DFT results

When Ba3TeS2 (P-3m1) is calculated with HSE06, the calculated band gap is 2.3 eV.
We ran r2SCAN on ZnMg4O5 (C2/m) (T = 600 K) and found that its frequency at 50% cumulative lattice thermal conductivity for 100 nm grains is 213 cm-1 and its frequency at 90% cumulative lattice thermal conductivity for 100 nm grains is 451 cm-1.
We ran r²SCAN+D3 on scheelite SrWO4 (I41/a) (remark: the highest polar mode's) and found that its Γ-point TO mode frequency is 811 cm-1.
When GaCmI (P-3m1) is calculated with r²SCAN+rVV10, the energy of formation including the spin-orbit interaction is -1.080 eV per atom and the Fermi-level density of states g(EF) in the presence of SOC is 0.08 per eV per atom.
When CsCl-type HoRh(110) on tetragonal zinc silicon arsenide (110) is calculated with r²SCAN+rVV10 with HSE06 band edges (remark: this method failed a lab check: a barrier's change between two metals on one substrate; 4f levels left out), the Schottky barrier height for electrons is 0.813 eV and the Schottky barrier height for holes is 0.881 eV.
We ran r2SCAN on Ga2In3AsSb4 (R3m) (under uniaxial strain of -2.25% in the [0001] direction) and found that its calculated band gap is 0.0 eV.
We ran PET-OMat-S (machine-learned potential) on zinc-blende BeS (F-43m) (-1% biaxial strain in the (111) plane) and found that its lattice thermal conductivity (κxx + κyy + κzz)/3 at 300 K is 183.5 W/mK, its in-plane (⊥ c) lattice thermal conductivity at 300 K is 182.1 W/mK, its c-axis lattice thermal conductivity at 300 K is 186.4 W/mK and its orientation-averaged phonon thermal conductivity at 300 K for isotopically pure material is 200.1 W/mK.
We ran r2SCAN on C24H23NO5S (P1) and found that its r2SCAN gap without SOC is 2.23 eV.
When sulvanite-type copper tantalum telluride (110)/spinel zinc chromite (110) is calculated with r²SCAN+rVV10, the shortest interatomic distance across the interface is 1.98 Å.
We ran HSE06+SOC on 1T-tin(IV) selenide and found that its σ/τ at zero doping and T = 600 K is 0.00019 ×10¹⁸ per Ω m s and its σ/τ at zero doping and T = 900 K is 0.016 ×10¹⁸ per Ω m s.
We ran r2SCAN on CaY4Ba (P4/mmm) (remark: without LO-TO splitting) and found that its highest optical phonon frequency at Γ is 162 cm-1.
When FrSnP (P63mc) is calculated with r²SCAN+rVV10, the E_form is -0.4 eV per atom.
We ran r²SCAN+rVV10 shifted to the HSE06 gap on BaYBSe4 (P21/m) and found that its n(0) is 2.51, its ε∞ is 6.28, its optical constant n at 589 nm is 2.66, its optical birefringence (λ → ∞) is 0.073, its birefringence Δn at 589 nm is 0.091 and its absorption threshold for vertical transitions at α = 1 μm⁻¹ is 3.06 eV.
We ran r2SCAN on AgCo3Sc4 (P4/mmm) and found that its E_form is -0.3 eV per atom.
When pentaniobium trisilicide (Fmmm) is calculated with r2SCAN, the average DOS within approximately ±0.4 eV of the Fermi level is 0.392 states/eV per atom.
When copper at an interstitial site in melt-quenched amorphous Al2MgO4 is calculated with HSE06 (remark: this method missed its lab check; a learned potential made the glass; often inside a band), the σ[ε_vert(0→-1) − E_VBM] over sites is 0.21 eV.
When PtNiMnNb (Pmmm) is calculated with r2SCAN, the lightness (L*) is 82, the a* value is 1, the b* is -1 and the CIELAB chroma is 1.
When neutral hydrogen at an interstitial site in In8Mg4Ba (C2/m) (26-atom simulation cell, with respect to the elemental phases) is calculated with LDA (remark: doubtful: it includes the strain energy of another functional's geometry), the ΔEf is 0.0 eV.
We ran r2SCAN on lithium beryllium silicate (Pc) (remark: signs depend on the cell's orientation) and found that its piezoelectric modulus e11 is 0.73 C m⁻², its piezoelectric modulus e12 is -0.31 C m⁻², its piezoelectric modulus e13 is -0.43 C m⁻², its piezoelectric modulus e15 is 0.14 C m⁻², its piezoelectric modulus e24 is -0.14 C m⁻² and its piezoelectric modulus e26 is -0.25 C m⁻².
We ran r2SCAN on SnZrSc2N (P4/mmm) and found that its plasma energy is 3.80 eV, its root-mean-square Fermi velocity is 3.35 ×10⁵ m/s, its product of resistivity and mean free path is 12.6 ×10⁻¹⁶ Ω m², its lowest Drude plasma frequency is 3.54 eV, its largest principal plasma frequency is 4.26 eV and its resistivity scaling figure of merit ρλ for the best axis is 10.8 ×10⁻¹⁶ Ω m².
We ran r2SCAN on ytterbium tetraboride (P4/mbm) and found that its NN B–B separation is 1.63 Å and its shortest Yb–B bond length is 2.71 Å.
We ran r2SCAN on α-ditantalum carbide (P-3m1) and found that its transition temperature Tc calculated with μ* set to 0.10 is 0.00 K and its transition temperature Tc calculated with μ* set to 0.16 is 0.00 K.
We ran r2SCAN on AuMg3Ca2 (R-3m) and found that its e-ph resistivity at 300 K (I ∥ ab) is 14.73 uOhm cm, its phonon resistivity ρph parallel to c at T = 300 K is 13.15 uOhm cm, its electron-phonon coupling strength λ is 0.354 and its electron mean free path λ (300 K) is 9.800 nm.
When rutile GeO2 (P42/mnm) is calculated with r2SCAN, the energy above the hull (EAH) is 0.0 meV/atom, the E_coh per atom is 5.00 eV per atom and the mass density is 6.22 g/cc. Measurements on it find a cohesive energy of 340.9 kcal/mol (rutile) and a density of 6.24 g/cm³ (tetragonal).